First-principles data

La3NbO7 (space group Cmcm) by DFT (PBEsol) → cell volume 643.4 Å³, number of formula units Z 4, volume per atom 14.62 Å³
YVAl6 (space group Fmm2) by DFT (PBEsol) → cell volume 534.2 Å³, number of atoms in the cell 32
CaPbCl4 (space group C2/m) by r²SCAN+rVV10 → cell volume (12 atoms) 349.8 Å³
Cd4S2SeTe (space group I-42m) by DFT-LDA → cell volume 425.2 Å³, number of atoms in the cell 16
nickel hexathiohypodiphosphate (NiPS3) (space group C2/m) by AM05 (remark: it relaxed far from the starting structure) → cell volume (20 atoms) 553.8 Å³
Mo3SeS3 (space group R-3) by r2SCAN meta-GGA → cell volume (hexagonal axes, 42 atoms) 817.7 Å³
Fe2CoNi4 (space group Imm2) by r2SCAN meta-GGA → cell volume (14 atoms) 153.2 Å³
titanium orthosilicate (TiSiO4) (space group I-4m2) by r²SCAN+D3(BJ)-ATM → cell volume 119.5 Å³, number of formula units Z 2
cadmium germanium diphosphide chalcopyrite by HSE06+D3 → cell volume 346.1 Å³, number of formula units Z 4, volume per atom 21.63 Å³
ScInAlN3 (space group C2/m) by DFT (PBEsol) → cell volume (Z = 4) 256.5 Å³, volume per atom 10.69 Å³
Na2Mn2Si2O7 (space group Ama2) by PBE+U → cell volume (52 atoms) 708.2 Å³
BiSnO2Br (space group I4mm) by r²SCAN+rVV10 → cell volume (Z = 2) 198.3 Å³
Ti2WPtSi4 (space group Pm) by DFT (PBE) → cell volume (Z = 1) 120.6 Å³
La3LuSe6 (space group Pnnm) by B3LYP → cell volume (Z = 4) 1148 Å³
Ca3Ag2Zn (space group Cmmm) by HSE06 hybrid DFT → cell volume 312.3 Å³, number of formula units Z 2
PbEu2S3 (space group P-3m1) by r²SCAN+rVV10 → cell volume (Z = 1) 153.6 Å³